CaY2S4 (space group Pnma), Ca vacancy
functional: HSE06 hybrid DFT
remark: further charges may be stable
transition level above valence band (+2/0): 0.64 eV
transition level below conduction band (+2/0): 1.82 eV
transition level above valence band (0/-2): 0.66 eV
transition level below conduction band (0/-2): 1.81 eV

AlTbSr2Se5 (space group Cmc2_1), antisite Al on the Tb sublattice
functional: r2SCAN+rVV10 with HSE06 band edges
remark: 4f levels left out
transition level above valence band (+1/0): 0.25 eV
transition level below conduction band (+1/0): 2.21 eV

cubic BAs (space group F-43m), C–C defect pair (C_As–C_As)
functional: r2SCAN meta-GGA
transition level above valence band (0/-2): 0.19 eV

In3AsSe6 (space group P-1), Se interstitial
functional: r2SCAN+rVV10 with HSE06 band edges
transition level above valence band (+2/0): 0.30 eV
transition level below conduction band (+2/0): 1.11 eV

NaBaP3O9 (space group P212121), interstitial H
functional: DD-RSH-CAM
transition level above valence band (+1/-1): 6.21 eV
transition level below conduction band (+1/-1): 4.23 eV

In7GeIrO8 (space group F-43m), O vacancy, site 16e at 0.6 0.6 0.6
functional: DD-RSH-CAM
remark: further charges may be stable
transition level above valence band (+2/0): 1.54 eV
transition level below conduction band (+2/0): 0.06 eV

Ta2Ca4O9 (space group P2_1/c), Li incorporated on the Ca sublattice, 4e Wyckoff site, (x, y, z) = (0.38, 0.02, 0.07)
functional: r2SCAN with HSE06 band edges
remark: further charges may be stable
transition level above valence band (0/-1): 1.26 eV
transition level below conduction band (0/-1): 4.32 eV

m-HfO2, vacancy–H defect pair (V_O–H_i)
functional: HSE06 hybrid DFT
transition level above valence band (-1/-2): 5.43 eV
transition level below conduction band (-1/-2): 0.25 eV

orthorhombic-I ZrO2 (space group Pbca), C on O's site, site 8c at 0.0 0.02 0.74
functional: HSE06 hybrid DFT
transition level above valence band (+4/+3): 2.76 eV
transition level below conduction band (+4/+3): 2.62 eV

Al2CS (space group I-42d), Er on Al's site
functional: r2SCAN with HSE06 band edges
remark: 4f levels left out
transition level above valence band (+2/+1): 0.19 eV
transition level below conduction band (+2/+1): 2.34 eV
transition level above valence band (+1/0): 0.88 eV
transition level below conduction band (+1/0): 1.65 eV

YOF (space group P2_1/c), interstitial H atom
functional: HSE06 hybrid DFT
transition level above valence band (+1/-1): 3.93 eV
transition level below conduction band (+1/-1): 2.73 eV

BaAu2O4 (space group I41/a), Au on Ba's site
functional: HSE06 hybrid DFT
transition level above valence band (+1/0): 0.17 eV
transition level below conduction band (+1/0): 2.92 eV
transition level above valence band (0/-1): 1.27 eV
transition level below conduction band (0/-1): 1.83 eV

Cd3(AsO4)2 (space group P21/c), C on O's site, site 4e at 0.12 0.56 0.11
functional: HSE06 hybrid DFT
remark: further charges may be stable
transition level above valence band (+4/+2): 1.93 eV
transition level below conduction band (+4/+2): 1.58 eV
transition level above valence band (+2/+1): 2.90 eV
transition level below conduction band (+2/+1): 0.60 eV
transition level above valence band (+1/0): 3.06 eV
transition level below conduction band (+1/0): 0.45 eV

K2NiF4-type Ca2GeO4 (space group I4/mmm), Ge monovacancy
functional: HSE06 hybrid DFT
transition level above valence band (+2/+1): 0.83 eV
transition level below conduction band (+2/+1): 4.26 eV

Ba2OTe (space group P4/nmm), K incorporated on the Ba sublattice, crystallographic site 2a located at 0.75, 0.25, 0
functional: DD-RSH-CAM
remark: further charges may be stable
transition level above valence band (0/-1): 0.51 eV
transition level below conduction band (0/-1): 2.69 eV

melilite-type ZnBa2Ge2O7, Al incorporated on the Ge sublattice
functional: HSE06 hybrid DFT
transition level above valence band (+1/0): 0.77 eV
transition level below conduction band (+1/0): 4.27 eV
transition level above valence band (0/-1): 1.16 eV
transition level below conduction band (0/-1): 3.88 eV